First-principles data

We ran r²SCAN on Ru₂MgSr₆O₁₂ (C2/m, monoclinic) and found that its mean Bader charge (Sr) is 1.60 e, its mean Bader charge (Mg) is 1.75 e, its mean Bader charge (Ru) is 2.09 e and its mean Bader charge (O) is -1.29 e. When CaCu2AlS4 (I-42m) is calculated with r²SCAN, the mean Bader charge (Ca) is 1.56 e, the mean Bader charge (Cu) is 0.61 e, the mean Bader charge (Al) is 2.35 e and the mean Bader charge (S) is -1.28 e.